Crystal, Symmetry, Functional, Result
ZrMn₃Sb₈, R3̄, r2SCAN, shear modulus 20 GPa; Young's modulus 53 GPa
FeVO₃, Pna2₁, r²SCAN+U, shear modulus 61 GPa; Young's modulus 166 GPa
MnCr₂GeSe₆, R3, r2SCAN, shear modulus 39.6 GPa; Young's modulus 101 GPa; Poisson ratio 0.27; density 5.59 g/cm³; hydrostatic bulk modulus 74.5 GPa; universal anisotropy index 0.11
ScMgNiPd, F-43m, r2SCAN, shear modulus 35.3 GPa; Young's modulus 95.7 GPa; Poisson ratio 0.35; density 6.15 g/cm³; hydrostatic bulk modulus 109 GPa; universal anisotropy index 0.89
Cu₂HfGa, Fm3̄m, r²SCAN+rVV10, shear modulus 47 GPa; Young's modulus 129 GPa
CoPdGe, Cmcm, r2SCAN, shear modulus 52 GPa; Young's modulus 141 GPa
LaMgZnIn, F4̄3m, r2SCAN, shear modulus 18.1 GPa; Young's modulus 48.6 GPa; Poisson ratio 0.35; density 5.81 g/cm³; hydrostatic bulk modulus 52.4 GPa; universal anisotropy index 0.09
BaCaRh₄, F4̄3m, r2SCAN, shear modulus 33.0 GPa; Young's modulus 90.4 GPa; Poisson ratio 0.37; density 8.60 g/cm³; hydrostatic bulk modulus 117 GPa; universal anisotropy index 0.04
ScIr4Ga3, P4/mmm, r2SCAN, shear modulus 80.6 GPa; Young's modulus 216 GPa; Poisson ratio 0.34; density 14.7 g/cm³; hydrostatic bulk modulus 223 GPa; universal anisotropy index 1.5
SrPd4Si4, I4/m, r2SCAN, shear modulus 41.0 GPa; Young's modulus 110 GPa; Poisson ratio 0.34; density 6.48 g/cm³; hydrostatic bulk modulus 117 GPa; universal anisotropy index 2.1
La₃Rh₂Zn₄, C2/m, r2SCAN, shear modulus 15.0 GPa; Young's modulus 41.9 GPa; Poisson ratio 0.40; density 7.37 g/cm³; hydrostatic bulk modulus 62.8 GPa; universal anisotropy index 1.0
Sr₂ErReO₆, Fm3̄m, r2SCAN, shear modulus 66.6 GPa; Young's modulus 176 GPa; Poisson ratio 0.32; density 7.46 g/cm³; hydrostatic bulk modulus 163 GPa; universal anisotropy index 0.88